Ac4Cd3In5 (P3m1) was studied in PBEsol, where its volume of the unit cell (12 atoms) equals 350.8 Å³.

Li7Mg5Ni4Ag2 (Cm) was studied in r2SCAN, where its volume of the unit cell equals 541.9 Å³, its number of formula units Z equals 2 and its volume per atom equals 15.05 Å³.

CsTmS2 (R-3m) was studied in PBEsol, where its volume of the unit cell (hexagonal axes, Z = 3) equals 330.9 Å³ and its volume per atom equals 27.58 Å³.

Ga2SeS (P63mc) was studied in r²SCAN+D3(BJ), where its volume of the unit cell (8 atoms) equals 183.8 Å³.

Within PBEsol, LiAu2SbS4 (I-4) is found to have a volume of the unit cell (16 atoms) of 358.0 Å³.

Within HSE06, ordered Ga0.4Al0.3In0.3P0.4Sb0.6 (Cm) is found to have a volume of the unit cell (40 atoms) of 1078 Å³.

Ba9BiAs2O3 (P-3m1) was studied in PBEsol, where its volume of the unit cell (Z = 1) equals 440.4 Å³.

Ge2PBr (Pmn21) was studied in rev-vdW-DF2, where its volume of the unit cell equals 187.3 Å³ and its number of atoms in the cell equals 8.

Zr2Co2Al (Immm) was studied in r2SCAN, where its volume of the unit cell equals 159.0 Å³ and its number of formula units Z equals 2.

Within r²SCAN+rVV10, Pb2ZrGeO6 (Amm2) is found to have a volume of the unit cell of 270.4 Å³ and a number of atoms in the cell of 20.

Y3MgPd2 (P4/mmm) was studied in r2SCAN, where its volume of the unit cell (6 atoms) equals 141.5 Å³.

Within vdW-DF-C09, Pt5Ag (P4/mmm) is found to have a volume of the unit cell (6 atoms) of 92.31 Å³.

Within r2SCAN, Ga2TeSe2 (Cc) is found to have a volume of the unit cell (Z = 4) of 555.0 Å³.

Within r2SCAN, TlBi (Pm-3m) is found to have a volume of the unit cell (Z = 1) of 61.66 Å³.

ZnTe (P63/mmc) was studied in PBEsol, where its volume of the unit cell equals 112.2 Å³ and its number of formula units Z equals 2.

Within vdW-DF3-opt2, D019 titanium trialuminide is found to have a volume of the unit cell (Z = 2) of 126.7 Å³ and a volume per atom of 15.83 Å³.

Within MACE-MPA-0 (machine-learned potential), MnFeCo3Ni3 (R-3m) is found to have a volume of the unit cell (hexagonal axes, 24 atoms) of 271.0 Å³.

Within r²SCAN+rVV10, Ag2CdBi (Pmm2) is found to have a volume of the unit cell of 87.40 Å³ and a number of atoms in the cell of 4.

Within r2SCAN, Pt6GaAl (P4/mmm) is found to have a volume of the unit cell of 118.6 Å³, a number of formula units Z of 1 and a volume per atom of 14.82 Å³.

In2PaNbO8 (Cmmm) was studied in r2SCAN, where its volume of the unit cell equals 317.5 Å³ and its number of atoms in the cell equals 24.

SnSeO (P31) was studied in MACE-MPA-0+D3(BJ) (machine-learned potential), where its volume of the unit cell equals 221.0 Å³, its number of formula units Z equals 3 and its volume per atom equals 24.56 Å³.

InGaPBi (P3m1) was studied in WC, where its volume of the unit cell equals 113.0 Å³ and its number of atoms in the cell equals 4.

Fe2As (diiron arsenide) (R-3m) was studied in r2SCAN, where its volume of the unit cell (hexagonal axes) equals 740.3 Å³ and its number of formula units Z equals 18.

delafossite platinum cobalt oxide was studied in r²SCAN+rVV10, where its volume of the unit cell (hexagonal axes, Z = 3) equals 121.6 Å³ and its volume per atom equals 10.13 Å³.